Computed values

CsLaSe2 (#166) by the RPA on the volume (on PBEsol's orbitals) -> volume in the random-phase approximation 35.39 Å^3/atom